DFT results

At the PET-OMat-S (machine-learned potential) level, trigonal In6PAs3Sb2 (No. 156) (remark: metallic, and in good metals electrons carry most of the heat; the lattice part leaves out scattering by electrons, so may be too high) shows a lowest Γ-point phonon frequency excluding acoustic modes (imaginary reported as negative) of 19.53 cm-1, an average κL at 300 K of 6.475 W/(m K), a basal-plane (⊥ c) lattice thermal conductivity at T = 300 K of 7.067 W/(m K), a phonon thermal conductivity along the c-axis at 300 K of 5.290 W/(m K) and an average κL at 300 K (isotopically pure) of 6.493 W/(m K).
At the r2SCAN level, orthorhombic Ba2MoN2 (No. 63) shows a mass density of 5.76 g cm⁻³, a ΔE vs. competing phases of 253 meV atom⁻¹, an E_coh of 4.47 eV per atom and a N(EF) of 0.33 per eV per atom.
At the HSE06 level, monoclinic Tl3La2ScS6 (No. 12) shows a calculated bandgap energy of 2.06 eV.
At the r2SCAN+U level, orthorhombic Ba2YCu3O6F (No. 47) shows an electron occupation of the 2p subshell per oxygen atom of 5.2, a barycentre of the filled part of the O 2p band referenced to the valence band edge Ev of -2.27 eV, an electron occupation of the 2p subshell per fluorine atom of 5.7 and a barycentre of the filled part of the F 2p band referenced to the valence band edge Ev of -5.61 eV.